{"formula": "TiPd2Zn", "sg": "Pmmn", "xc": "DFT-r2SCAN", "reflectivity at 450 nm [%]": 47, "reflectivity at 550 nm [%]": 53, "reflectivity at 633 nm [%]": 56, "reflectivity at 650 nm [%]": 57}
{"formula": "Sn3CuAu2", "sg": "R-3c", "xc": "DFT-r2SCAN", "density of states within about 0.4 eV of the Fermi energy [states/eV per atom]": 0.336}
{"formula": "MgFe2B6", "sg": "Immm", "xc": "DFT-r2SCAN", "bulk elastic modulus [GPa]": 207}
{"formula": "TiSn2O6", "sg": "P42/mnm", "xc": "r²SCAN+U+rVV10", "lattice thermal conductivity along the a axis at 300 K from the Boltzmann transport equation with r2SCAN+U [W/m·K]": 20.81, "r2SCAN+U phonon thermal conductivity in the b direction at 300 K from the Boltzmann transport equation [W/m·K]": 20.81, "r²SCAN+U Boltzmann transport lattice thermal conductivity κ_lat along [001] at 300 K [W/m·K]": 24.90, "r2SCAN+U BTE 4ph share of heat-carrying phonon scattering at T = 300 K [%]": 3.4, "Λ50 (r2SCAN+U phonon BTE, 300 K) [nm]": 73.5, "directionally averaged isotopically pure lattice thermal conductivity κ_lat at 300 K from the Boltzmann transport equation with r²SCAN+U [W/m·K]": 22.80}
{"formula": "La2TiPdAs2O2", "sg": "P-4m2", "xc": "DFT-r2SCAN", "atomic volume [Å3/atom]": 19.2}
{"formula": "Ta4NiGa", "sg": "I422", "xc": "DFT-r2SCAN", "absorption cross section per unit volume of a small sphere in water from 400 to 700 nm [μm²/μm³]": 13, "absorption cross section per unit volume of a small sphere in water from 700 to 1350 nm [μm²/μm³]": 4.9}
{"formula": "Zn4FeSe5", "sg": "R3m", "xc": "DFT-HSE06", "calculated min. direct gap [eV]": 2.57}
{"formula": "a-Ge15Te10Se75", "xc": "r²SCAN with HSE06's shift", "remark": "a learned potential made the glass", "real part of the refractive index at 1550 nm": 2.725}